Calculated properties

Al2 Bi1 S4 (P4/nnc) by r2SCAN meta-GGA -> average Bader volume of Bi 28.2 Å3, average Bader volume of Al 5.2 Å3, average Bader volume of S 32.7 Å3
C8H3Cl2CuNO4 (P21/c) by r²SCAN+rVV10 -> average Bader volume of Cu 10.1 Å3, average Bader volume of C 8.4 Å3, average Bader volume of O 15.1 Å3, average Bader volume of N 20.8 Å3, average Bader volume of H 5.7 Å3, average Bader volume of Cl 30.0 Å3
Ge1 Mg1 Sr1 (P4/nmm) by r2SCAN meta-GGA -> average Bader volume of Sr 22.0 Å3, average Bader volume of Mg 7.5 Å3, average Bader volume of Ge 49.0 Å3
Cd2 Cl9 Cs3 Pb1 (P-3m1) by r²SCAN+rVV10 -> average Bader volume of Cs 39.0 Å3, average Bader volume of Pb 22.3 Å3, average Bader volume of Cd 15.4 Å3, average Bader volume of Cl 32.0 Å3
O3 P4 S6 (P21/m) by r²SCAN+rVV10 -> average Bader volume of P 9.7 Å3, average Bader volume of O 14.6 Å3, average Bader volume of S 31.7 Å3
Ba1 Ga1 In4 Mg2 (R-3m) by r2SCAN meta-GGA -> average Bader volume of Ba 31.2 Å3, average Bader volume of Mg 10.6 Å3, average Bader volume of In 36.5 Å3, average Bader volume of Ga 21.5 Å3
NbPdP (Pnma) by r2SCAN meta-GGA -> average Bader volume of Nb 13.9 Å3, average Bader volume of Pd 15.2 Å3, average Bader volume of P 15.2 Å3
NaAl5Ti2O12 (Pbam) by r2SCAN meta-GGA -> average Bader volume of Na 9.1 Å3, average Bader volume of Al 3.3 Å3, average Bader volume of Ti 6.8 Å3, average Bader volume of O 13.6 Å3
Co2 La5 Pd1 (I4/mcm) by r2SCAN meta-GGA -> average Bader volume of La 26.0 Å3, average Bader volume of Co 21.8 Å3, average Bader volume of Pd 32.9 Å3
Ag2 Ga1 In1 Te4 (I-42m) by r²SCAN+rVV10 -> average Bader volume of Ag 25.0 Å3, average Bader volume of In 24.9 Å3, average Bader volume of Ga 18.4 Å3, average Bader volume of Te 40.1 Å3
Fe1 Hf1 Mn1 Ta1 (P4mm) by r2SCAN meta-GGA -> average Bader volume of Hf 13.7 Å3, average Bader volume of Ta 14.8 Å3, average Bader volume of Mn 15.0 Å3, average Bader volume of Fe 15.5 Å3
Cs2 K1 Np1 O5 (Immm) by r2SCAN meta-GGA -> average Bader volume of Cs 34.3 Å3, average Bader volume of K 22.1 Å3, average Bader volume of Np 13.1 Å3, average Bader volume of O 16.7 Å3
Al1 Fe1 O6 Sr2 (Fm-3m) by r²SCAN+U -> average Bader volume of Sr 14.4 Å3, average Bader volume of Fe 6.2 Å3, average Bader volume of Al 3.2 Å3, average Bader volume of O 11.6 Å3
Ca5Mn8O13 (R3m) by r²SCAN+U -> average Bader volume of Ca 11.0 Å3, average Bader volume of Mn 10.0 Å3, average Bader volume of O 13.5 Å3
Ba2InAlO5 (Imma) by r2SCAN meta-GGA -> average Bader volume of Ba 23.2 Å3, average Bader volume of In 11.4 Å3, average Bader volume of Al 3.6 Å3, average Bader volume of O 15.3 Å3
Ca1 In4 La2 Sr1 (R-3m) by r2SCAN meta-GGA -> average Bader volume of Sr 20.5 Å3, average Bader volume of Ca 15.8 Å3, average Bader volume of La 27.1 Å3, average Bader volume of In 39.3 Å3